First-principles data

## BaRh2P2 (I4/mmm)
DFT-LDA results
unit cell volume (10 atoms): 188.3 Å³